- MgICl (space group C2/m): r²SCAN+rVV10 average QTAIM atomic volume of Mg 6.0 Å3, average QTAIM atomic volume of I 47.4 Å3, average QTAIM atomic volume of Cl 31.5 Å3
- Al3 Cr1 Ge2 Y3 (space group P-62m, no. 189): r2SCAN average QTAIM atomic volume of Y 16.1 Å3, average QTAIM atomic volume of Cr 20.6 Å3, average QTAIM atomic volume of Al 16.9 Å3, average QTAIM atomic volume of Ge 30.3 Å3
- Bi3 La1 Mg3 (space group R-3, no. 148): r²SCAN+rVV10 average QTAIM atomic volume of La 25.0 Å3, average QTAIM atomic volume of Mg 8.4 Å3, average QTAIM atomic volume of Bi 58.2 Å3
- O7 Re2 (space group P212121, no. 19): r²SCAN+rVV10 average QTAIM atomic volume of Re 10.0 Å3, average QTAIM atomic volume of O 14.9 Å3